Crystal; Space group; Case; Theory; Remark; Result
rhombohedral BaCa2(AsO4)2; R-3, no. 148; -; DFT-HSE06; -; computed direct gap Eg^dir 6.10 eV
CaTe2O5; P21/c; Sb on Te's site, site 4e at 0.35 0.14 0.49, in the growth that favours it most; r²SCAN with HSE06 band edges; -; formation energy for EF in the middle of the band gap 0.86 eV
Hg3H2As2O8; C2/c; -; r²SCAN+rVV10; -; "conduction-band density-of-states effective mass 1.4 m_e; Nc at 300 K 3.9e+19 cm⁻³; E_CB2 − E_CB1 0.79 eV; effective mass of a hole (m*h) 1.5 m_e; hole DOS mass mdh 1.9 m_e; effective DOS Nv (T = 300 K) 6.4e+19 cm⁻³"
Be2SnSiSb2As2; P1; -; DFT-r2SCAN; -; incompressibility 65 GPa
tetragonal silicon diselenide; I-42d, no. 122; -; DFT-HSE06; -; "clamped-ion dielectric permittivity ε(∞) 5.82; refractive index 2.41; birefringence 0.016; sub-bandgap reflectance 0.171; electronic dipole polarizability 11.3 Å³ per formula unit"
monoclinic C15H17NO2; P2_1, no. 4; -; r²SCAN+rVV10; -; volume 9 Å3/atom
Cu2SnTe3; Imm2; -; r²SCAN+rVV10; -; "centroid of the occupied Te 5s PDOS (EF = 0) -12.03 eV; occupation n_5p per Te atom 4.5; centroid of the occupied Te 5p PDOS (EF = 0) -3.59 eV"
Sr3PbTe4; P4/mmm; -; r²SCAN shifted to the HSE06 gap+SOC; -; "refractive index in the long-wavelength limit 3.03; clamped-ion dielectric permittivity ε(∞) 9.15; index of refraction at 589 nm 3.59; birefringence Δn at long wavelengths 0.466; birefringence Δn at 589 nm 0.765; direct absorption edge (α = 1 μm⁻¹) 1.15 eV"
trigonal Zr2N2Te; P-3m1, no. 164; tantalum substituting for zirconium, 1-in-12 replacement; DFT-HSE06; doubtful: it includes the strain energy of another functional's geometry; substitution energy 2.0 eV
rhombohedral Mg2Cu3Ge; R-3m, no. 166; -; DFT-r2SCAN; -; "elastic constant C11 193 GPa; elastic constant C12 56.0 GPa; elastic constant C13 54.1 GPa; elastic constant C33 201 GPa; elastic constant C44 56.5 GPa; elastic constant C14 9.7 GPa"
Ti2Au4Ni2B; I4/mmm; -; DFT-PBEsol; -; softest optical mode frequency at q = 0 (negative if unstable) -60.52 cm-1
monoclinic ordered Mg0.75Zn0.25O; Cm, no. 8; -; DFT-r2SCAN; -; "shortest Mg–O bond length 1.96 Å; shortest Zn–O bond length 1.97 Å"
CaLaFeVO6; Pc; -; r²SCAN+U; -; "elastic constant C11 312 GPa; elastic constant C12 129 GPa; elastic constant C13 128 GPa; elastic constant C22 279 GPa; elastic constant C23 115 GPa; elastic constant C33 313 GPa"
tetragonal HfMoAl6; P4/mmm, no. 123; -; DFT-r2SCAN; -; "Re εr at 633 nm wavelength 7.7; imaginary permittivity ε″ at 633 nm 25"
germanium; -; iron in an interstitial position; r²SCAN with HSE06 band edges; further charges may be stable; "charge-state transition level (0/+) referenced to the VBM 0.46 eV; charge-state transition level (0/+) under the CBM 0.31 eV"
rhombohedral Ca2Pd3Au; R-3m, no. 166; -; DFT-PBEsol; without LO-TO splitting; highest optical phonon frequency at Γ 244 cm-1